Calculated properties

[r2SCAN + SOC] CaAg6Cl8 (space group P-3): valence spin splitting = 0.00 meV, valence spin splitting coefficient α = 0.00 eV Å, conduction spin splitting = 0.00 meV, conduction spin splitting coefficient α = 0.00 eV Å
[HSE] TbDyO2Se (space group P3m1) (remark: 4f levels left out): calculated band gap = 3.1 eV
[r²SCAN] MgIrPtAl (space group F-43m): volume = 14 Å³/atom
[PET-OMAD-S (machine-learned potential)] ordered In0.5Ga0.25Al0.25P0.75Sb0.25 (space group Cm), biaxially strained by +1% in the (001) plane (remark: without LO-TO splitting): top optical phonon = 376 cm-1